Calculated properties

| Crystal | Symmetry | Theory | Vibrational entropy at 50 K [J/(mol K)] | Vibrational entropy at 100 K [J/(mol K)] | Vibrational entropy at 200 K [J/(mol K)] | Vibrational entropy at 298 K [J/(mol K)] | Vibrational entropy at 600 K [J/(mol K)] | Vibrational entropy at 1000 K [J/(mol K)] | measured |
|---|---|---|---|---|---|---|---|---|---|
| orthorhombic BaAu$_{2}$GeS$_{4}$ | C222$_{1}$ | r²SCAN | 57.6 | 125.6 | 227.2 | 296.8 | 430.4 | 531.2 | - |
| AlTa2O6 | P42/mnm | r²SCAN | 8.1 | 32.4 | 93.6 | 150.3 | 281.7 | 389.7 | - |
| hexagonal ScPO$_{4}$ | P6$_{3}$mc | r²SCAN | 22.2 | 46.8 | 90.0 | 125.4 | 205.8 | 275.4 | - |
| rhombohedral NiIn$_{2}$SnO$_{6}$ | R3 | r²SCAN+U | 11 | 45 | 124 | 194 | 346 | 468 | - |
| trigonal BaZnBe$_{2}$(BO$_{3}$)$_{2}$F$_{2}$ | P-3 | r²SCAN | 13 | 52 | 139 | 216 | 399 | 559 | - |
| Ag2FeF5 | Immm | r²SCAN+U | 34.4 | 90.4 | 183.2 | 250.4 | 380.8 | 480.0 | - |
| monoclinic K$_{4}$P$_{2}$O$_{6}$·4H$_{2}$O | Cc | r²SCAN | 48 | 146 | 317 | 446 | 730 | 977 | - |
| rhombohedral RbUO$_{2}$(NO$_{3}$)$_{3}$ | R-3c | r²SCAN | 70 | 162 | 296 | 392 | 600 | 781 | - |
| cubic NbPtGa | F-43m | r²SCAN | 7.5 | 29.1 | 68.7 | 95.7 | 146.4 | 184.2 | - |
| sillimanite (Al$_{2}$SiO$_{5}$) | - | r²SCAN | 2.4 | 14.4 | 53.6 | 95.2 | 200.0 | 292.8 | standard entropy = 96.11 J/(mol K) (sillimanite, 298.15 K) |
| tetragonal BaMg$_{4}$Ge$_{3}$ | P4/mmm | r²SCAN | 24.0 | 84.8 | 189.6 | 261.6 | 396.8 | 497.6 | - |
| BaCaMgSb2 | Cmc2_1 | r²SCAN+rVV10 | 31.0 | 82.0 | 155.0 | 201.5 | 287.0 | 350.5 | - |
| monoclinic SrInF$_{5}$ | C2/c | r²SCAN | 11.9 | 45.5 | 118.3 | 175.0 | 288.4 | 375.2 | - |
| Pr2O2(CN2) | P-3m1 | r²SCAN | 9.8 | 38.5 | 97.3 | 144.9 | 245.7 | 327.6 | - |
| orthorhombic HfFe$_{2}$Si$_{2}$ | Pbcm | r²SCAN | 7.0 | 31.5 | 84.5 | 125.5 | 206.5 | 269.0 | - |
| cubic Na$_{8}$HfSb$_{4}$ | Fd-3m | r²SCAN+rVV10 | 79 | 217 | 411 | 534 | 757 | 922 | - |